Calculated properties

At the r2SCAN meta-GGA level, LiCu3Ge in P21/m shows a CIELAB a* − b* of -0.1.